Simulation summary

Zr_Ho in fergusonite holmium tantalate (C2/c, No. 15) was studied in r²SCAN with HSE06 band edges, where its number of unpaired electrons outside 4f shells in charge state +1 equals 0.00, its number of unpaired electrons outside 4f shells in charge state 0 equals 1 and its number of unpaired electrons outside 4f shells in charge state -1 equals 0.00.